{"formula": "KMo2F7", "sg": "Fm-3m, no. 225", "xc": "HSE06", "formation enthalpy [eV/atom]": -2.33}